Simulation summary

1T-vanadium ditelluride (VTe2), [0001] axis strained uniaxially by +0.5%; PBEsol+DMFT; Sommerfeld coefficient 15.348 mJ/(mol K²)
PbNbS3 (Pm-3m, #221); PBEsol+DMFT; Sommerfeld coefficient 4.905 mJ/(mol K²)